{"formula": "brownmillerite Sr2In2O5", "sg": "Ima2", "xc": "SevenNet-0 (machine-learned potential)", "unit cell volume (Z = 4) [Å³]": 581.6}
{"formula": "Ca2H3Br", "sg": "P-3m1", "xc": "r2SCAN", "unit cell volume (6 atoms) [Å³]": 90.00}